We ran r2SCAN on ordered Ba$_{0.8}$Sr$_{0.2}$F$_2$ in No. 87 (T/K = 300) and found that its κ$_L$ along a in a single 100 nm grain is 2.9 W/mK, its lattice thermal conductivity κ$_L$ of an individual 100 nm crystallite along the b axis is 2.9 W/mK and its c-axis lattice thermal conductivity of a single 100 nm grain is 3.1 W/mK.

We ran r2SCAN+U on Cr$_2$P$_3$O$_{12}$ in No. 167 and found that its ħω_p is 1.07 eV, its Fermi-surface rms average of v$_F$ is 1.23 ×10⁵ m/s, its ρ$_{0λ}$ product is 58.6 ×10⁻¹⁶ Ω m², its ħω_p,min is 0.88 eV, its highest plasma frequency ω$_p$ in any direction is 1.15 eV and its ρλ product along the best axis is 51.2 ×10⁻¹⁶ Ω m².